DFT results

At the r2SCAN+rVV10 level, Au3Rb4Se3Br [P-6m2] shows a ρ of 5.79 g/cm^3, a decomposition energy (negative if stable) of 104 meV atom⁻¹ and a cohesive energy of the solid of 3.14 eV per atom.